## In3AsTe3 (Cm)
r²SCAN+rVV10 results
mean Bader charge (In): 0.80 e
mean Bader charge (As): -0.81 e
mean Bader charge (Te): -0.53 e

## C21H15BiO6 (R3)
r²SCAN+rVV10 results
mean Bader charge (H): 0.07 e
mean Bader charge (C): 0.21 e
mean Bader charge (Bi): 2.03 e
mean Bader charge (O): -1.24 e

## RhPd6Pt5 (Immm)
r2SCAN meta-GGA results
mean Bader charge (Rh): 0.21 e
mean Bader charge (Pd): 0.11 e
mean Bader charge (Pt): -0.17 e

## C7H12O2 (P21)
r²SCAN+rVV10 results
mean Bader charge (C): 0.29 e
mean Bader charge (H): 0.03 e
mean Bader charge (O): -1.20 e

## C18H9BO3 (C2/c)
r²SCAN+rVV10 results
mean Bader charge (C): 0.04 e
mean Bader charge (H): 0.06 e
mean Bader charge (B): 2.11 e
mean Bader charge (O): -1.16 e

## V3SBr4Cl3 (Cm)
r²SCAN+U+rVV10 results
mean Bader charge (V): 1.65 e
mean Bader charge (S): -0.92 e
mean Bader charge (Br): -0.55 e
mean Bader charge (Cl): -0.61 e

## SrMn2Si2 (I4/mmm)
r2SCAN meta-GGA results
mean Bader charge (Sr): 1.35 e
mean Bader charge (Mn): 0.43 e
mean Bader charge (Si): -1.10 e

## VPd5Pt6 (Cmmm)
r2SCAN meta-GGA results
mean Bader charge (V): 1.46 e
mean Bader charge (Pd): 0.05 e
mean Bader charge (Pt): -0.29 e

## Ba3ZnGe2O8 (P-3m1)
r2SCAN meta-GGA results
mean Bader charge (Ba): 1.60 e
mean Bader charge (Zn): 1.42 e
mean Bader charge (Ge): 2.37 e
mean Bader charge (O): -1.37 e

## KSr(BH4)3 (Pna21)
r2SCAN meta-GGA results
mean Bader charge (K): 0.89 e
mean Bader charge (Sr): 1.63 e
mean Bader charge (B): 1.79 e
mean Bader charge (H): -0.66 e

## V3Ni4Pt (I4/mmm)
r2SCAN meta-GGA results
mean Bader charge (V): 0.98 e
mean Bader charge (Ni): -0.46 e
mean Bader charge (Pt): -1.09 e

## TiTaNbRh (F-43m)
r2SCAN meta-GGA results
mean Bader charge (Ti): 1.24 e
mean Bader charge (Ta): 0.56 e
mean Bader charge (Nb): -0.09 e
mean Bader charge (Rh): -1.70 e

## TiFe6Ge (P4/mmm)
r2SCAN meta-GGA results
mean Bader charge (Ti): 1.26 e
mean Bader charge (Fe): -0.14 e
mean Bader charge (Ge): -0.43 e

## Sc2Mg3 (P4/mmm)
r2SCAN meta-GGA results
mean Bader charge (Sc): 0.88 e
mean Bader charge (Mg): -0.58 e

## C26H32N2O8 (P-1)
r²SCAN+rVV10 results
mean Bader charge (C): 0.34 e
mean Bader charge (H): 0.12 e
mean Bader charge (O): -1.25 e
mean Bader charge (N): -1.33 e

## HfZr4Co5 (P4/mmm)
r2SCAN meta-GGA results
mean Bader charge (Hf): 1.36 e
mean Bader charge (Zr): 1.36 e
mean Bader charge (Co): -1.36 e